With r2SCAN+rVV10, we obtain for ikaite (CaCO3·6H2O) a calculated band gap of 5.63 eV. With HSE06 hybrid DFT, we obtain for InAlO3 in P6_3/mmc, #194 a calculated band gap of 4.10 eV.